Calculated properties

* ZnTiAs2S8 (C2), sheet, 2 layers: DFT (LDA) surface electron affinity (EA) 5.75 eV
* trigonal Al2 Ga1 Sb3(11$\bar{2}$0) surface (P3m1, #156), 6.6 Å thick: DFT-PBE surface electron affinity (EA) 4.73 eV